Simulation summary

We ran r2SCAN+U on Ca1 Cu1 Mg30 O32 (space group P4/mmm, no. 123) and found that its mean atomic volume is 9.4 Å³ per atom.

When Au4 Mg5 Rh1 (space group P4/mmm, no. 123) is calculated with r2SCAN, the C11 is 125 GPa, the C12 is 85.7 GPa, the C13 is 86.9 GPa, the C33 is 120 GPa, the C44 is 60.9 GPa and the C66 is 62.8 GPa.

When Mn1 O4 Pt1 (space group I4_1md, no. 109) is calculated with MACE-MPA-0 (machine-learned potential) (remark: without LO-TO splitting), the highest phonon wavenumber at q = 0 (without LO–TO splitting) is 620 cm⁻¹.

We ran PBEsol on Pb2 Si1 (space group P3m1, no. 156) and found that its mean atomic volume is 33.1 Å³ per atom.